Task: estimate the r2SCAN with spin–orbit coupling result for Co4CuHf5 (P4/mmm, No. 123).
Answer: μ_orb of Cu (spins ∥ c) 0.006 μB and orbital moment of Cu for a-axis magnetisation 0.009 μB

Q: What does r2SCAN with spin–orbit coupling give for CrTi3Te6 (R-3)?
A: The orbital moment of Cr for a-axis magnetisation is 0.034 μB.

Task: estimate the r2SCAN with spin–orbit coupling result for CuMn5Se8 (F-43m, No. 216).
Answer: orbital moment of Cu for a-axis magnetisation 0.009 μB

Q: What does r2SCAN with spin–orbit coupling give for B2CrMn5Ti2 (P4/mbm, No. 127)?
A: The μ_orb of Ti (spins ∥ c) is -0.009 μB, the μ_orb of Cr (spins ∥ c) is -0.015 μB and the orbital moment of Ti for a-axis magnetisation is -0.008 μB.

Task: estimate the r2SCAN with spin–orbit coupling result for GeNiOPo (P4/nmm, No. 129).
Answer: μ_orb of Ni (spins ∥ c) 0.006 μB and orbital moment of Ni for a-axis magnetisation 0.018 μB

Task: estimate the r2SCAN with spin–orbit coupling result for MnCrS4 (P2/m).
Answer: Cr orbital moment for magnetization along the b axis -0.023 μB

Q: What does r2SCAN with spin–orbit coupling give for B2Fe3Ta (P6/mmm, No. 191)?
A: The μ_orb of Fe (spins ∥ c) is 0.055 μB and the orbital moment of Fe for a-axis magnetisation is 0.058 μB.

Q: What does r2SCAN with spin–orbit coupling give for FeIr (C2/m, No. 12)?
A: The Fe orbital moment for magnetization along the b axis is 0.090 μB, the m_L(Fe) with the spin axis along [0.23 0 1] is 0.079 μB and the m_L(Ir) with the spin axis along [0.23 0 1] is -0.001 μB.